Simulation summary

Q: What does r2SCAN shifted to the HSE06 gap give for orthorhombic Ag2F3Rb (space group Pmmn)?
A: The computed E_onset − Eg is 1.38 eV, the E_onset (direct absorption, α = 10/μm) is 4.25 eV, the linear absorption coefficient (direct transitions, 589 nm) is 0.00 per μm and the ideal solar cell efficiency for a 0.5 μm thick absorber with direct absorption only is 0.9 %.

Q: What does r2SCAN+rVV10 shifted to the HSE06 gap give for Ba2As2Te5 (space group P21)?
A: The computed E_onset − Eg is 0.07 eV, the E_onset (direct absorption, α = 10/μm) is 1.17 eV, the linear absorption coefficient (direct transitions, 589 nm) is 30 per μm and the ideal solar cell efficiency for a 0.5 μm thick absorber with direct absorption only is 21.9 %.